Task: estimate the r2SCAN result for Nd5AsSe5 (C2/m) (remark: 4f moments left out).
Answer: magnetic moment 0.00 μB/formula unit

Q: What does r2SCAN give for delafossite CuSmO2 (remark: 4f moments left out)?
A: The magnetic moment is 0.00 μB per formula unit.